HfV2SiC4 (P3m1) by vdW-DF3-opt1 -> volume of the conventional unit cell (Z = 1) 96.98 Å³
SnGe₉ (Imm2) by GFN1-xTB (tight binding) -> volume of the conventional unit cell 499.7 Å³, number of atoms in the cell 20, volume per atom 24.99 Å³
ZrN (P6₃/mmc) by PBEsol -> volume of the conventional unit cell 49.13 Å³, number of atoms in the cell 4
SrTeO3 (P21/c) by r2SCAN -> volume of the conventional unit cell (Z = 4) 343.6 Å³
FeNiB (Fmmm) by r2SCAN -> volume of the conventional unit cell 212.6 Å³, number of atoms in the cell 24
TaV₅Si₂ (P4̄m2) by PBEsol -> volume of the conventional unit cell (Z = 1) 106.0 Å³, volume per atom 13.25 Å³
BaMg₂Sb₂ (P3̄m1) by r2SCAN -> volume of the conventional unit cell (5 atoms) 162.8 Å³
MnZn (P4/mmm) by r2SCAN -> volume of the conventional unit cell 28.52 Å³, number of formula units Z 1
PtAg₃ (Pm3̄m) by HSE06 -> volume of the conventional unit cell (Z = 1) 67.39 Å³
BaSr₃Ce₂O₆ (C2) by PBEsol -> volume of the conventional unit cell 401.7 Å³, number of atoms in the cell 24
wurtzite GaAs (P63mc) by PBE -> volume of the conventional unit cell (Z = 2) 95.94 Å³
RbCs₅As₂ (P3m1) by LDA -> volume of the conventional unit cell 340.8 Å³, number of formula units Z 1